Compound; Space group; Case; Theory; Remark; Result; measured
monoclinic TaTl2KO4; Cm; -1% (001) biaxial strain; HSE06 hybrid DFT; -; calculated minimum vertical band gap 4.074 eV; -
trigonal Cu3Hg2Ag; P-3m1; -; r2SCAN meta-GGA; -; average DOS within approximately ±0.2 eV of the Fermi level 0.277 states/eV per atom; -
monolayer phosphorene on VN(100); -; -; r²SCAN+rVV10; -; "work of adhesion W_adh for rigid separation 0.823 J m⁻²; interlayer distance 2.86 angstrom; contact work function 3.80 eV; ΔE_vac on adding the sheet 0.517 eV"; -
tetragonal ordered AlP0.25As0.25Sb0.5; P-4m2; -; PET-OMat-S (machine-learned potential); -; E_f -0.30 eV/atom; -
tetragonal PbAgSeF; P4/nmm; (101) slab, film 11.2 angstroms in thickness; DFT (PBEsol); -; surface formation energy 0.48 J m⁻²; -
tetragonal Sr4As2O (110) with a hexagonal SrPd5 (10-10) overlayer; -; -; r²SCAN+rVV10; -; "minimum interfacial distance 2.18 angstrom; interfacial dipole shift 3.38 eV"; -
trigonal AgCuB2F8; P-3m1; valence-band holes; HSE06 with spin–orbit coupling; The holes are so heavy that they may hop rather than move in bands, which the calculation assumes; "Seebeck coefficient at 300 K and a carrier concentration of 1e+18 cm⁻³ 859 μV K⁻¹; Seebeck coefficient at 300 K and a carrier concentration of 1e+19 cm⁻³ 660 μV K⁻¹; Seebeck coefficient at 300 K and a carrier concentration of 1e+20 cm⁻³ 462 μV K⁻¹; Seebeck coefficient at 300 K and a carrier concentration of 1e+21 cm⁻³ 260 μV K⁻¹"; -
rhombohedral MnAg6F12; R-3; -; r²SCAN+U; -; D(EF) 0.40 per eV per atom; -
tetragonal YbSr2AsCl3; P4/mmm; -; r²SCAN+rVV10; -; energy separation between the two highest valence bands 0.00 eV; -
Ba2SnTe4; P21/m; -; r²SCAN+rVV10; -; E_f -1.28 eV/atom; -
cubic CuRuMgSc; F-43m; -; r2SCAN meta-GGA; -; "real part of the dielectric function at 633 nm -5.2; imaginary part of the relative permittivity at 633 nm 15"; -
chalcopyrite AGS; -; T/K = 300; r2SCAN meta-GGA; -; "lattice heat conductivity 1.0 W/(m K); lattice thermal conductivity κl in the absence of isotopic disorder 1.1 W/(m K); κ_lat (grain size 100 nm) 0.80 W/(m K); thermal diffusivity due to phonons 0.60 mm²/s; constant-volume heat capacity 1.75 MJ/(m³ K); Cv-weighted anharmonic phonon linewidth as % of frequency 3.6"; thermal conductivity 1.4 W/(m K) (chalcopyrite)
wurtzite beryllium monoxide; P6_3mc; point defect F_O; r²SCAN with HSE06 band edges; further charges may be stable; "ZPL energy for hole capture by the -1 charge state 7.56 eV; reorganisation energy λ for hole capture by a centre of charge -1 2.52 eV; avg. phonon energy (h⁺ capture at q = -1) 92 meV; Huang–Rhys factor S (lower bound, hole capture, q = -1) 27.4; classical energy barrier for hole capture by multiphonon emission at charge -1 2.52 eV; luminescence band maximum for radiative capture of a hole by the defect with charge -1 5.04 eV"; -
K3Na(SO4)2; P-3m1; (11-20) surface, ending in 2 O over K3NaS2O4; r2SCAN meta-GGA; -; surface formation energy 0.38 J m⁻²; -
tetragonal OsCuSr2O6; I4/m; -; r2SCAN meta-GGA; -; N(EF) including spin-orbit coupling 0.48 per eV per atom; -
LaCuO2; P63/mmc; -; HSE06 hybrid DFT; -; calculated minimum vertical band gap 4.020 eV; -
rhombohedral Ca3SiO5; R3m; holes; HSE06 with spin–orbit coupling; -; "Seebeck coefficient at 900 K and a carrier concentration of 1e+18 cm⁻³ 790 μV K⁻¹; Seebeck coefficient at 900 K and a carrier concentration of 1e+19 cm⁻³ 592 μV K⁻¹; Seebeck coefficient at 900 K and a carrier concentration of 1e+20 cm⁻³ 394 μV K⁻¹; Seebeck coefficient at 900 K and a carrier concentration of 1e+21 cm⁻³ 198 μV K⁻¹"; -
hexagonal Al3IrY3Si2; P-62m; -; r2SCAN meta-GGA; -; average volume per atom 19.3 A^3/atom; -
monoclinic RbCsHOF; Cm; -; DFT (PBEsol); -; conduction-band effective mass 0.46 m_0; -
Mg4HgS5; R3m; -; r2SCAN meta-GGA; -; bulk modulus B0 59 GPa; -
tetragonal SnAu2; I4/mmm; -; r2SCAN meta-GGA; -; "450 nm reflectance 66 %; 550 nm reflectance 69 %; 633 nm reflectance 71 %; 650 nm reflectance 71 %"; -
orthorhombic MnRb2O3; Cmcm; -; r²SCAN+U shifted to the HSE06 gap; -; "direct absorption edge (α = 1 μm⁻¹) 3.18 eV; calculated absorption onset relative to the band gap 0.39 eV; direct absorption edge (α = 10 μm⁻¹) 3.85 eV; direct absorption coefficient at 589 nm 0.00 per μm; maximum theoretical PV efficiency for a 0.5-micrometer-thick absorber (direct absorption only) 2.1 %"; -
triclinic MnGeO; P1; -; r2SCAN meta-GGA; -; E_f -0.99 eV/atom; -
tetragonal SnZnCuAgTe4; I-4; point defect N_Te, at the chemical potential limit most favorable to the defect; r²SCAN+rVV10 with HSE06 band edges; -; "formation energy in the 0 charge state with the Fermi level at the valence band maximum 3.46 eV; formation energy in the -1 charge state with the Fermi level at the valence band maximum 3.52 eV"; -
triclinic ordered W0.5Mo0.5Se0.125S0.125Te1.75; P1; -; DFT-LDA; -; calculated band gap 0.63 eV; -
orthorhombic SnMnSb; Fmmm; -; r2SCAN meta-GGA; -; "spectral width of the hyperbolic regime 0.00 eV; absorptive part ε2 of the interband dielectric function averaged from 800 to 2500 nm 63"; -
orthorhombic CaK2H3F; Immm; -; HSE06+BSE; -; "binding energy of the first direct exciton 1.169 eV; spectral position of the lowest-energy bright exciton 3.340 eV; RI at 589 nm (incl. excitons) 1.877"; -
YInI6; C2; -; r²SCAN+rVV10; -; "Y-site Vzz 0.28 ×10²¹ V/m²; Y-site field-gradient asymmetry parameter 0.55; In-site Vzz -1.08 ×10²¹ V/m²; In-site field-gradient asymmetry parameter 0.47; In quadrupolar coupling constant CQ (absolute value) 20.2 MHz; highest nuclear quadrupole resonance frequency of indium 3.31 MHz"; -
ZnGeO3; Pnma; Pt substituting for Ge, 1 in 8; DD-r²SCANH; -; "calculated largest Eg near the Fermi energy 4.490 eV; calculated HOMO-LUMO gap 4.490 eV"; -
cubic Ni5Sc; F-43m; +1.6% (111) biaxial strain; HISS; -; calculated band gap 0.00 eV; -
trigonal HfAg2F8; P-3m1; -; r²SCAN shifted to the HSE06 gap; -; "long-wavelength index of refraction 2.11; optical permittivity ε_opt 4.44; refractive index n (λ = 589 nm) 2.57; birefringence in the long-wavelength limit 1.242; Δn at 589 nm 2.110; Abbe no. 1.8"; -
tetragonal Al2Ir2CrTi2Mg; P-4m2; -; r²SCAN with spin–orbit coupling; -; "μ_orb of Al (spins ∥ b) 0.003 μB; orbital moment of Al for c-axis magnetisation 0.002 μB"; -